First-principles data

NdCr19O48 in R3, temperature: 150 by Boltzmann equation in r2SCAN+U (remark: without scattering by spins) -> average lattice thermal conductivity at 150 K from the Boltzmann transport equation with r2SCAN+U 1.23 W/(m K), minimum over directions of the lattice thermal conductivity κ$_l$ at 150 K from Boltzmann transport using r2SCAN with a Hubbard U correction 1.03 W/(m K), ratio of maximum to minimum directional lattice thermal conductivity at 150 K from the Boltzmann transport equation with r2SCAN+U 1.30